Task: estimate the r2SCAN+rVV10 result for SiO2–TiO2 glass (95 mol% SiO2, 5 mol% TiO2) (remark: a learned potential made the glass; the cells have voids).
Answer: vibrational entropy S_vib at room temperature 1.70 k_B per atom and zero-point vibrational energy 104 meV/atom

Task: estimate the DFT-r2SCAN result for Fe67Y20B13 glass (at.%) (remark: a learned potential made the glass).
Answer: vibrational entropy S_vib at room temperature 3.60 k_B per atom and zero-point vibrational energy 40.0 meV/atom